LDA predicts that trigonal zinc antimonate (space group #162) has a unit cell volume of 100.2 Å³ and a number of formula units Z of 1.
r2SCAN+rVV10 gives Rb2NpO2Br4 (space group C2/m) a unit cell volume of 538.6 Å³, a number of formula units Z of 2 and a volume per atom of 29.92 Å³.